Computed values

Calculations on HgC3NH4Cl2 in P-1 with r²SCAN+rVV10 yield a field gradient Vzz (N) of -8.09 ×10²¹ V/m², a field gradient's asymmetry (N) of 0.44, a quadrupole coupling size (N) of 4.00 MHz and a highest NQR line (N) of 3.44 MHz.
Calculations on Ni₃Si(111) on NaBiO₃(0001) with r²SCAN+rVV10 (remark: this method failed a lab check: work of separation) yield a work of separation of 2.88 J/m².
Calculations on trigonal LaScCu₂Ge₂ in P3̄m1 with r²SCAN yield a unscreened plasma energy of free electrons of 2.63 eV, a least unscreened plasma energy over polarisations of 1.76 eV, a lowest plasmon of 14.36 eV, a sunlight absorbed by an opaque piece of 52 %, a daylight through a 10 nm film of 26 % and a width of hyperbolic range of 0.00 eV.
Calculations on orthorhombic Cd₂Zn₂STe₃ in Pmm2 with PET-OMAD-S (machine-learned potential) yield an energy of formation of -0.4 eV per atom.
Calculations on monoclinic Ag₂PdF₈ in C2/m with r²SCAN yield a calculated band gap of 0.6 eV.
Calculations on PdGa(100) on K₂S₃(100) with r²SCAN+rVV10 (remark: this method failed a lab check: work of separation) yield a work of separation of 0.73 J/m².
With r²SCAN+rVV10, we obtain for tetragonal CsRb₂VSe₄ in I4̄2m a mean Bader basin volume (Cs) of 38.1 Å³, a mean Bader basin volume (Rb) of 29.7 Å³, a mean Bader basin volume (V) of 11.0 Å³ and a mean Bader basin volume (Se) of 43.4 Å³.
Calculations on BaMg2Sb2 in P-3m1 with SCAN yield a net moment of 0.0 μB per atom.
Calculations on Zn5GaAl6 in P2/m with r²SCAN yield a wavelength (dip in reflectance) of 650 nm and a reflectance (dip in reflectance) of 74 %.
Calculations on triclinic CrSbO₂F₆ in P1̄ with r²SCAN+U+rVV10 yield a Neel temperature of 4.2 K, a mean field temperature of 42 K, a Curie Weiss temperature of -37 K, a magnon bandwidth of 13 meV, a fastest magnon speed of 4.7 km/s and a slowest magnon speed of 0.92 km/s.
With r²SCAN, we obtain for a random alloy of Co2FeGa0.25Si0.75 in Fm-3m a mixing energy of -13.4 meV/atom, an interaction parameter of -0.285 eV per shared site, a net spin moment of 1.44 μB/atom, a density of 7.96 g/cm³ and a volume above Vegard's law of -0.1 %.
Calculations on the (0001) beta-MoSi₂ surface (MoSi₂-terminated, with MoSi₂ beneath, from the bulk band edges) with HSE06 yield a surface electron affinity of 3.3 eV.
Calculations on tetragonal CrPt in P4/mmm (-1% uniaxial strain along [001]) with LDA yield a net moment of 0.0 μB per atom.
Calculations on rhombohedral LaCoO₃ with r²SCAN+U yield a density of 7.05 g/cm³. Experiment gives LaCoO3 (R-3c) a density of 7.28 g/cm³ (298 K, from lattice constants).
With r²SCAN with HSE06 band edges, we obtain for hydrogen in an interstitial position (Hᵢ) in β-RbNdMo₂O₈ (in the growth that favours it most) a formation energy with Fermi level at valence band top (charge +1) of -2.16 eV, a formation energy with Fermi level at valence band top (charge 0) of 1.77 eV and a formation energy with Fermi level at valence band top (charge -1) of 6.25 eV.
With r²SCAN, we obtain for MoZn2 in P63/mmc a resistivity at 300 K of 45 μΩ cm.